- Hf₅Te₆ in P3̄m1: r2SCAN+rVV10 (remark: the magnetic order is undecided) net moment per formula unit 1.11 μB
- BaGeTeO₆ in P312: r2SCAN+rVV10 net moment per formula unit 0.00 μB